Computed values

According to r²SCAN, the (10-10) surface of SrPt3Si2 in P63/mmc (7.2 Å film) has a mean nearest-neighbour (NN) spacing of 2.488 Å, a z_max − z_min of the slab's atomic positions of 5.803 Å and a minimum distance between any two atoms of 2.268 Å.
At the r²SCAN level, ordered Mg0.5Cd0.5Zn2Rh4Si in I4/mmm (applied [001]–[100] shear of +3%) shows a mean nearest-neighbour (NN) spacing of 2.538 Å, a shortest bond length from Rh to its first coordination sphere of 2.499 Å and a maximum first-shell bond length around rhodium of 3.008 Å.
At the r²SCAN level, a (100) slab of Ti-Ni-Cu compound TiNi4Cu3 in I4/mmm (thickness t = 3.6 Å) shows a mean nearest-neighbour (NN) spacing of 2.389 Å, a z_max − z_min of the slab's atomic positions of 2.327 Å and a minimum distance between any two atoms of 2.377 Å.
According to r²SCAN+rVV10, WSnS2Se2 in P-3m1 (using the VSnS2Se2 cell parameters) has a mean nearest-neighbour (NN) spacing of 2.558 Å and a mean W-site bond distance (CN = 6) of 2.572 Å.
According to r²SCAN, Ni8B3C in P422 ((110) in-plane biaxial strain of +2.4%, no out-of-plane cell relaxation) has a mean nearest-neighbour (NN) spacing of 2.115 Å, a shortest bond length from B to its first coordination sphere of 2.100 Å and a maximum first-shell bond length around boron of 2.186 Å.
According to r²SCAN, infinite-layer SrCuO2 ((100) in-plane biaxial strain of -3.6%, no out-of-plane cell relaxation) has a mean nearest-neighbour (NN) spacing of 2.058 Å, a shortest bond length from Sr to its first coordination sphere of 2.512 Å and a maximum first-shell bond length around strontium of 2.565 Å.
At the GGA-PBEsol level, the Fe-Co-Ga compound FeCo5Ga4 in P4/mmm ((100) in-plane biaxial strain of +1.6%, no out-of-plane cell relaxation) shows a mean nearest-neighbour (NN) spacing of 2.472 Å, a shortest bond length from Fe to its first coordination sphere of 2.439 Å and a maximum first-shell bond length around iron of 2.439 Å.
At the r²SCAN level, the Ca-Au-Al compound Ca5Au4Al in P4/mmm (using the Ca5Au4In cell parameters) shows a mean nearest-neighbour (NN) spacing of 3.154 Å and a mean Al-site bond distance (CN = 14) of 3.463 Å.
According to r²SCAN, the ordered In0.6Ga0.4P (100) surface in C2 (thickness t = 9.0 Å) has a mean nearest-neighbour (NN) spacing of 2.422 Å, a z_max − z_min of the slab's atomic positions of 9.185 Å and a minimum distance between any two atoms of 2.231 Å.
At the r²SCAN level, the Y-Mo-Al compound Y4MoAl3 in I4/mmm (using the Sc4MoAl3 cell parameters) shows a mean nearest-neighbour (NN) spacing of 2.902 Å and a mean Y-site bond distance (CN = 14) of 3.109 Å.
At the r²SCAN level, the V-Ru-Ir compound V2Ru3Ir3 in R-3m (applied [0001]–[11-20] shear of +3.6%) shows a mean nearest-neighbour (NN) spacing of 2.644 Å, a shortest bond length from Ru to its first coordination sphere of 2.644 Å and a maximum first-shell bond length around ruthenium of 2.723 Å.
According to r²SCAN, a (11-20) slab of tantalum iron boride TaFeB4 in P6/mmm (thickness t = 6.2 Å) has a mean nearest-neighbour (NN) spacing of 1.921 Å, a z_max − z_min of the slab's atomic positions of 4.646 Å and a minimum distance between any two atoms of 1.730 Å.
At the r²SCAN level, a (001) slab of lanthanum titanium trioxide (LaTiO3) in C2/m (thickness t = 11.7 Å) shows a mean nearest-neighbour (NN) spacing of 1.978 Å, a z_max − z_min of the slab's atomic positions of 9.699 Å and a minimum distance between any two atoms of 1.775 Å.
At the GGA-PBEsol level, MnFe4Co4Ni in P4mm (+3% uniaxial strain along [110], other dimensions held) shows a mean nearest-neighbour (NN) spacing of 2.449 Å, a shortest bond length from Ni to its first coordination sphere of 2.464 Å and a maximum first-shell bond length around nickel of 2.535 Å.
According to GGA-PBEsol, ordered Mg0.6Zn0.4Se0.4Te0.6 in R3m ((10-10) in-plane biaxial strain of +3%, no out-of-plane cell relaxation) has a mean nearest-neighbour (NN) spacing of 2.633 Å, a shortest bond length from Mg to its first coordination sphere of 2.631 Å and a maximum first-shell bond length around magnesium of 2.867 Å.